Computed values

Within r2SCAN+rVV10, C2H8Cl3MnN (No. 14) is found to have a net spin moment of 0.00 Bohr magnetons per atom.

Within r2SCAN meta-GGA, Ta2Mn3Si (No. 194) is found to have a net spin moment of 0.00 Bohr magnetons per atom.